Computed values

Calculations on HfTiMoPt (P4mm) with DFT (LDA) yield a unit-cell volume of 64.31 Å³, a number of formula units Z of 1 and a volume per atom of 16.08 Å³.
Calculations on YAl2Si2 (P-3m1) with DFT (LDA) yield a volume of the unit cell of 95.18 Å³ and a number of atoms in the cell of 5.